Simulation summary

Crystal & Symmetry & Method & Drude plasma frequency [eV] \\
\hline
orthorhombic TiTaSi & Fddd & r2SCAN, from the optical spectrum & 3.23 \\
monoclinic Ca$_{4}$Rh$_{3}$C$_{5}$ & C2/m & r2SCAN, from the optical spectrum & 2.23 \\